Computed values

[r2SCAN+rVV10] Ba₂SiTe₄ (P2₁/m): total magnetic moment per atom = 0.00 Bohr magnetons per atom
[DFT (r2SCAN)] rock-salt sodium bromide, +1% (111) biaxial strain: calculated Eg (direct) = 4.937 eV; vs measured: unstrained NaBr (Fm-3m): band gap = 7.7 eV (single crystal)
[DFT (r2SCAN)] TaMo2N3 (P-62m): C33 = 788.1 GPa, C44 = 129.2 GPa, νH = 0.280, polycrystalline P-wave velocity = 7.416 km s⁻¹, speed of sound (shear waves, polycrystal) = 4.102 km s⁻¹, Debye characteristic temperature from elastic data = 624.9 K
[GFN1-xTB (tight binding)] wurtzite GeC (P63mc), at 3 GPa: average electron effective mass = 0.36 m0
[SevenNet-l3i5+D3(BJ) (machine-learned potential)] gallium monosulfide (GaS) (P6₃mc), ultrathin sheet, 3 ML: cleavage energy = 0.30 J/m²
[hybrid DFT (HSE06)] ZnAlSbSe (Pmm2): heat of formation = -0.56 eV atom⁻¹
[DFT (r2SCAN)] TcBe₃ (P6₃/mmc): heat of formation = -0.21 eV atom⁻¹
[DFT (r2SCAN)] β-Na2S2 (P63/mmc): total magnetic moment per atom = 0.00 Bohr magnetons per atom